Computed values

With r2SCAN+rVV10, we obtain for HgCd3Se8 (R-3) a calculated density of 6.58 g/cm³ and an energy of cohesion of 2.56 eV atom⁻¹.
Calculations on Cu₂CoTeO₆ (C2/c, #15) with r2SCAN+U yield a calculated density of 6.07 g/cm³.
With r²SCAN, we obtain for orthorhombic PtSi (Pnma) a calculated density of 12.29 g/cm³, a ΔE vs. competing phases of -32 meV atom⁻¹, an energy of cohesion of 5.86 eV atom⁻¹ and a N(EF) of 0.22 per eV per atom. Experimentally, it has a density of 12.4 g/cm³ (orthorhombic, 298 K).
Calculations on Ca₃FeSb (Pm3̄m, #221) with r²SCAN yield a calculated density of 3.32 g/cm³, a ΔE vs. competing phases of 700 meV atom⁻¹, an energy of cohesion of 2.63 eV atom⁻¹ and a N(EF) of 0.52 per eV per atom.
Calculations on CaCrIrO6 (P-31c) with r²SCAN yield a calculated density of 5.71 g/cm³.
Calculations on ThMnSi2 (Cmcm) with r²SCAN yield a calculated density of 7.72 g/cm³, a ΔE vs. competing phases of 5 meV atom⁻¹, an energy of cohesion of 5.25 eV atom⁻¹ and a N(EF) of 0.60 per eV per atom.
Calculations on In₅Te (Cmmm, #65) with r²SCAN yield a calculated density of 6.85 g/cm³.
Calculations on amorphous 75ZrO₂-25La₂O₃ (mol%) with r2SCAN+rVV10 (remark: a learned potential made the glass) yield a mass density (ρ) of 5.763 g/cm³, a Young's modulus of elasticity of 105.705 GPa, a mean number of nearest neighbours around a cation of 6.490, a mean bond length of 2.283 Å and a formation energy per atom of -3.710 eV atom⁻¹.
Calculations on Sn₂ZnSb₂ (P3m1, #156) with GGA-PBEsol yield a calculated density of 6.759 g/cm³, a mean nearest-neighbor separation of 2.939 Å, an a of 4.269 Å, a unit-cell edge length c of 8.502 Å and a mean radius of the first coordination shell around the tin site of 3.053 Å.
Calculations on SrTeF₆ (P2₁/c, #14) with r²SCAN yield a calculated density of 4.39 g/cm³, a ΔE vs. competing phases of 1 meV atom⁻¹ and an energy of cohesion of 4.17 eV atom⁻¹.
Calculations on LaMo₃N₅ (P2₁, #4) with r²SCAN yield a calculated density of 7.46 g/cm³, a ΔE vs. competing phases of -61 meV atom⁻¹, an energy of cohesion of 5.93 eV atom⁻¹ and a N(EF) of 0.15 per eV per atom.
Calculations on amorphous 37Al₂O₃-63TiO₂ (mol%) with r2SCAN+rVV10 (remark: a learned potential made the glass) yield a mass density (ρ) of 3.551 g/cm³, a Young's modulus of elasticity of 140.502 GPa, a mean number of nearest neighbours around a cation of 5.117, a mean bond length of 1.877 Å and a formation energy per atom of -3.248 eV atom⁻¹.
With r2SCAN+rVV10, we obtain for MoO₂ (P6₃/mmc, #194) a calculated density of 6.35 g/cm³, a ΔE vs. competing phases of 86 meV atom⁻¹ and an energy of cohesion of 5.97 eV atom⁻¹. Experiment gives MoO2 (monoclinic, P21/c) a density of 6.44 g/cm³ and a cohesive energy of 5.9898 eV per atom (0 K).
With r²SCAN, we obtain for Zn₂TiON₂ (Cmc2₁, #36) a calculated density of 5.19 g/cm³, a ΔE vs. competing phases of 2 meV atom⁻¹ and an energy of cohesion of 4.59 eV atom⁻¹.
Calculations on La₂SbO (P4/nmm, #129) with r²SCAN yield a calculated density of 6.64 g/cm³, a ΔE vs. competing phases of 18 meV atom⁻¹, an energy of cohesion of 5.65 eV atom⁻¹ and a N(EF) of 0.53 per eV per atom.
With r2SCAN+rVV10, we obtain for amorphous 28.5Ga₂O₃-55.6SnO₂-11.9ZnO-4Al₂O₃ (mol%) (remark: a learned potential made the glass) a mass density (ρ) of 5.78 g/cm³.
With r2SCAN+rVV10, we obtain for amorphous Si46B30P24 oxide (remark: a learned potential made the glass) a mass density (ρ) of 2.25 g/cm³.
With r²SCAN, we obtain for Ni3PdO (Pm-3m) a calculated density of 8.94 g/cm³.
With r²SCAN, we obtain for Sc₆Pd₁₆Ge₇ (Fm3̄m, #225) a calculated density of 8.74 g/cm³, a ΔE vs. competing phases of 39 meV atom⁻¹, an energy of cohesion of 4.81 eV atom⁻¹ and a N(EF) of 0.45 per eV per atom.
Calculations on L-SbOF with r²SCAN yield a calculated density of 5.14 g/cm³.
Calculations on InAsS₄ (I4̄, #82) with r²SCAN yield a calculated density of 3.342 g/cm³, a mean nearest-neighbor separation of 2.228 Å, an a of 5.826 Å, a unit-cell edge length c of 9.309 Å and a ⟨dNN⟩ (As site, 4-fold coordination) of 2.175 Å.
With r²SCAN, we obtain for CrN₂ (P6₃/mmc, #194) a calculated density of 5.69 g/cm³, a ΔE vs. competing phases of 235 meV atom⁻¹ and an energy of cohesion of 4.70 eV atom⁻¹.
Calculations on AuRuF7 (C2/c) with r2SCAN+rVV10 yield a calculated density of 5.17 g/cm³, a ΔE vs. competing phases of 34 meV atom⁻¹ and an energy of cohesion of 3.47 eV atom⁻¹.
With r²SCAN, we obtain for Bi₃SnTa₃WO₁₆ (P1̄, #2) a calculated density of 8.63 g/cm³, a ΔE vs. competing phases of 16 meV atom⁻¹ and an energy of cohesion of 5.96 eV atom⁻¹.